Computed values

Crystal; Space group; System; Functional; Remark; Result
BaLaAgSe2S; Cmcm; -; r2SCAN+rVV10; -; "stiffness coefficient c11 97.4 GPa; stiffness coefficient c12 34.6 GPa; stiffness coefficient c13 27.8 GPa; stiffness coefficient c22 69.5 GPa; stiffness coefficient c23 33.3 GPa; stiffness coefficient c33 94.5 GPa"
Hf3ZrO8; P-1; electron transport; HSE06 + spin-orbit coupling; -; "Seebeck coefficient S at T = 300 K and doping concentration 1e+18 cm⁻³ -579 μV/K; Seebeck coefficient S at T = 300 K and doping concentration 1e+19 cm⁻³ -382 μV/K; Seebeck coefficient S at T = 300 K and doping concentration 1e+20 cm⁻³ -195 μV/K; Seebeck coefficient S at T = 300 K and doping concentration 1e+21 cm⁻³ -58 μV/K"
alpha-MnMoO4; -; gap: own, wavelength: 589, thickness: 100; r2SCAN+U with independent particles and r2SCAN+U's gap, at 589 nm; -; "index of refraction at λ = 589 nm (if hν is below the direct bandgap) 2.29; optical birefringence at λ = 589 nm (provided ħω is below the direct bandgap) 0.091"
tavorite LiFe(PO4)(OH); -; -; r2SCAN+U; -; "stiffness coefficient c24 9.1 GPa; stiffness coefficient c25 6.3 GPa; stiffness coefficient c26 -4.1 GPa; stiffness coefficient c34 -3.2 GPa; stiffness coefficient c35 -4.8 GPa; stiffness coefficient c36 2.6 GPa"
RbHS2O7; P2_1/c; -; r2SCAN meta-GGA; -; "n(O 2p) per atom summed over filled states 4.8; DOS-weighted average of E − E_VBM over occupied O 2p states -2.87 eV"
C12H8Br2O2S; C2/c; -; r2SCAN+rVV10; -; "electron effective mass at 26° from [101] 1.4 m₀; electron effective mass at 14° from [10−1] 7.1 m₀; b-axis electron effective mass 22 m₀"
PbGe3Si; Imm2; +3% uniaxial strain along [010], other dimensions held; HSE06 hybrid DFT; -; "density of states within about 0.2 eV of the Fermi energy 0.036 states/eV per atom; E_strained − E_unstrained 8.183 meV per atom; uniaxial stress (+ tensile, − compressive) 3.272 GPa"
Pt7Sn; Fm-3m; -; PET-MAD-S 1.6 (machine-learned potential); -; lowest Γ-point phonon frequency excluding acoustic modes (imaginary reported as negative) 44.68 cm^-1
LiIO4; P2_1/c; -; r2SCAN meta-GGA; -; "mean phonon frequency ⟨ω⟩ for Li atoms 324 cm^-1; mean phonon frequency ⟨ω⟩ for I atoms 232 cm^-1; mean phonon frequency ⟨ω⟩ for O atoms 409 cm^-1"
film of ScCu2Ga on InAlP2(001); -; -; r2SCAN meta-GGA; -; interface energy 0.03 J m-2
CsNdCdTe3; Cmcm; at 300 K; r2SCAN+rVV10; -; "frequency at which the normalised accumulated lattice thermal conductivity reaches 50% 30 cm^-1; frequency at which the normalised accumulated lattice thermal conductivity reaches 90% 80 cm^-1"
BaAu2SnS4; C2221; Au vacancy, in the growth that favours it most; r2SCAN+rVV10 with HSE06 band edges; further charges may be stable; "formation energy in the 0 charge state with the Fermi level at the valence band maximum 0.73 eV; formation energy in the -1 charge state with the Fermi level at the valence band maximum 1.04 eV"
TlAc2CoO6; P4mm; -; r2SCAN+U; -; "n(Tl 6s) per atom summed over filled states 0.7; DOS-weighted average of E − E_VBM over occupied Tl 6s states -5.86 eV; n(Tl 6p) per atom summed over filled states 0.7; DOS-weighted average of E − E_VBM over occupied Tl 6p states -3.22 eV; n(Co 3d) per atom summed over filled states 6.8; DOS-weighted average of E − E_VBM over occupied Co 3d states -4.36 eV"
Cs2KYBr6; P2_1/c; -; r2SCAN+rVV10; -; "absolute value of eQV_zz/h at the potassium nucleus 0.439 MHz; K NQR frequency ν_NQR (highest line) 0.231 MHz; V_zz(Y) 0.55 ×10²¹ V/m²; EFG asymmetry (Y) 0.75"
CdScInO4; Imma; -; HSE06 hybrid DFT; doubtful: it includes the strain energy of another functional's geometry; CdIn2O4–CdSc2O4 mixing energy (Fd-3m endmembers as reference) 20.66 meV per atom
Cs3RbV2O7; C2/m; -; r2SCAN shifted to the HSE06 gap; -; "refractive index in the long-wavelength limit 1.78; electronic contribution to the dielectric constant 3.17; 589 nm refractive index 1.82; birefringence in the long-wavelength limit 0.090; birefringence (λ = 589 nm) 0.096; Abbe value 32"